Computed values

We ran r²SCAN on Ti₇Ga₂O₆ in C2/m (absolute temperature 600 K) (remark: metallic, and in good metals electrons carry most of the heat; by r2SCAN, their part is 6.8 W/(m K) at 300 K; the lattice part leaves out scattering by electrons, so may be too high) and found that its intragranular κ_lat along the a axis (grain size 100 nm) is 3.2 W m-1 K-1, its κL along b in a single 100 nm grain is 5.3 W m-1 K-1 and its single-grain lattice thermal conductivity κl (c axis, 100 nm grain) is 3.4 W m-1 K-1.

We ran r²SCAN on Y₂OS₂ in P2₁/c (absolute temperature 300 K) and found that its intragranular κ_lat along the a axis (grain size 100 nm) is 2.5 W m-1 K-1, its κL along b in a single 100 nm grain is 3.2 W m-1 K-1 and its single-grain lattice thermal conductivity κl (c axis, 100 nm grain) is 2.7 W m-1 K-1.